Simulation summary

r²SCAN predicts that Ca$_2$Si$_5$N$_8$ (Cc) has a mass per unit volume of 3.07 g/cm3, an E$_{compound}$ − E$_{competing}$ phases of -38 meV/atom and a cohesive energy per atom of 5.80 eV/atom.
r²SCAN predicts that BaAg$_2$GaS$_4$ (I$\bar{4}$2m) has a mass per unit volume of 4.976 g/cm3, a mean NN distance of 2.470 Å, a unit-cell parameter a of 6.824 Å, a lattice parameter c of 7.897 Å and an average Ba-site bond length (8 nearest neighbors) of 3.234 Å.